{"formula": "RhC2O5", "sg": "Pca21", "xc": "r2SCAN+rVV10", "calculated E_g^dir [eV]": 1.29}
{"formula": "monoclinic InAsSe₃", "sg": "No. 12", "case": "Sn(As)", "xc": "DD-RSH-CAM", "remark": "further charges may be stable", "(+/−) CTL above the VBM [eV]": 0.78, "(+/−) CTL below the CBM [eV]": 0.43}
{"formula": "triclinic BaSi₇P₁₀", "sg": "No. 1", "case": "Mn(Si), 1a position (0.41, 0.3, 0.74), optimal growth conditions for forming this defect", "xc": "r2SCAN with HSE06 band edges", "remark": "further charges may be stable", "defect formation energy at the valence band maximum (q = 0) [eV]": 1.58, "defect formation energy at the valence band maximum (q = -1) [eV]": 1.88, "defect formation energy at the valence band maximum (q = -2) [eV]": 3.18}
{"formula": "Co₂FeAl (110)/PbZrO₃ (001) interface", "xc": "r2SCAN+rVV10 with HSE06 band edges", "remark": "this method failed a lab check: a barrier's change between two metals on one substrate", "Schottky barrier Φ_n [eV]": 0.90, "Schottky barrier Φ_p [eV]": 2.64}
{"formula": "La8Al2Ge", "sg": "C2/m", "case": "(010) surface, 7.8 Å film", "xc": "DFT-HSE06", "calculated bandgap energy [eV]": 0.00}
{"formula": "BaSrPd", "sg": "P3m1", "xc": "r2SCAN+rVV10", "layer exfoliation energy [meV/Å^2]": 37.2, "E_exf per atom [meV atom⁻¹]": 213, "exfoliation energy from a more stable stacking [meV/Å^2]": 38.1, "single-layer electronic density of states at the Fermi energy [per eV per atom]": 0.95, "work function difference ΔΦ between the two faces of the monolayer [eV]": 0.19}
{"formula": "monoclinic Ni₂PdCo₂", "sg": "No. 12", "xc": "DFT-r2SCAN", "net spin moment [Bohr magnetons per atom]": 1.11}
{"formula": "Mo₅Si₃ (100)/Sr₂Si (100) interface", "xc": "r2SCAN+rVV10 with HSE06 band edges", "remark": "this method failed a lab check: a barrier's change between two metals on one substrate", "Schottky barrier Φ_n [eV]": 0.23, "Schottky barrier Φ_p [eV]": 0.56}
{"formula": "cubic NiRh₂Ge (110) surface", "sg": "No. 225", "case": "6.2 Å thick film", "xc": "HISS", "work function Φ [eV]": 4.50}
{"formula": "Nb2Ru", "sg": "P4/mmm", "xc": "GAM", "density of electronic states g(E) within roughly 0.2 eV on either side of the Fermi level [states/eV per atom]": 0.941}
{"formula": "rhombohedral AgTlO₂", "sg": "No. 166", "xc": "DFT-r2SCAN", "bulk elastic modulus [GPa]": 105}
{"formula": "trigonal Zr₃Te₂S₄", "sg": "No. 156", "xc": "r2SCAN+rVV10", "n(Zr 4d) per atom summed over filled states": 2.7, "n(Te 5s) per atom summed over filled states": 1.8, "centroid of the occupied Te 5s PDOS (E_F = 0) [eV]": -11.20, "n(Te 5p) per atom summed over filled states": 4.3, "centroid of the occupied Te 5p PDOS (E_F = 0) [eV]": -2.69, "n(S 3p) per atom summed over filled states": 4.6}